DFT results

Within r2SCAN, SrMgPt (Pnma) is found to have a main component Vzz of the EFG tensor at Sr of 3.23 ×10²¹ V/m², an EFG asymmetry (Sr) of 0.27, an unsigned quadrupole coupling constant (QCC) of Sr of 23.9 MHz, a position of the highest-frequency peak in the strontium NQR spectrum of 3.95 MHz and a main component Vzz of the EFG tensor at Mg of 0.08 ×10²¹ V/m². RbCdPuS3 (P2_1/m) was studied in r2SCAN+rVV10, where its main component Vzz of the EFG tensor at Rb equals -1.32 ×10²¹ V/m², its EFG asymmetry (Rb) equals 0.43, its unsigned quadrupole coupling constant (QCC) of Rb equals 4.25 MHz, its position of the highest-frequency peak in the rubidium NQR spectrum equals 2.19 MHz, its main component Vzz of the EFG tensor at Cd equals 5.24 ×10²¹ V/m² and its EFG asymmetry (Cd) equals 0.91. Within r2SCAN+rVV10, Li2Tl3Br5 (Immm) is found to have a main component Vzz of the EFG tensor at Li of -0.052 ×10²¹ V/m², an EFG asymmetry (Li) of 0.18, an unsigned quadrupole coupling constant (QCC) of Li of 0.051 MHz and a position of the highest-frequency peak in the lithium NQR spectrum of 0.025 MHz. Within r2SCAN, Y2FePtC (P4/mmm) is found to have a main component Vzz of the EFG tensor at Y of -16.0 ×10²¹ V/m², an EFG asymmetry (Y) of 0.04, a main component Vzz of the EFG tensor at Fe of -13.0 ×10²¹ V/m², an EFG asymmetry (Fe) of 0.00, a main component Vzz of the EFG tensor at C of -2.37 ×10²¹ V/m² and an EFG asymmetry (C) of 0.00. Within r2SCAN+rVV10, CuCd2InSe4 (Cm) is found to have a main component Vzz of the EFG tensor at Cu of 3.03 ×10²¹ V/m², an EFG asymmetry (Cu) of 0.32, an unsigned quadrupole coupling constant (QCC) of Cu of 16.1 MHz, a position of the highest-frequency peak in the copper NQR spectrum of 8.20 MHz, a main component Vzz of the EFG tensor at In of -5.37 ×10²¹ V/m² and an EFG asymmetry (In) of 0.48. ordered AuSb0.5As0.5 (R-3m) was studied in r2SCAN, where its main component Vzz of the EFG tensor at As equals 1.03 ×10²¹ V/m², its EFG asymmetry (As) equals 0.01, its unsigned quadrupole coupling constant (QCC) of As equals 7.77 MHz and its position of the highest-frequency peak in the arsenic NQR spectrum equals 3.88 MHz. Y4SnSbTe2 (P2/m) was studied in r2SCAN+rVV10, where its main component Vzz of the EFG tensor at Sn equals 1.13 ×10²¹ V/m², its EFG asymmetry (Sn) equals 0.22, its main component Vzz of the EFG tensor at Sb equals 1.92 ×10²¹ V/m², its EFG asymmetry (Sb) equals 0.51, its unsigned quadrupole coupling constant (QCC) of Sb equals 25.2 MHz and its position of the highest-frequency peak in the antimony NQR spectrum equals 7.24 MHz. Ca2RhPdP2 (Pmc2_1) was studied in r2SCAN, where its main component Vzz of the EFG tensor at Rh equals -10.4 ×10²¹ V/m² and its EFG asymmetry (Rh) equals 0.54.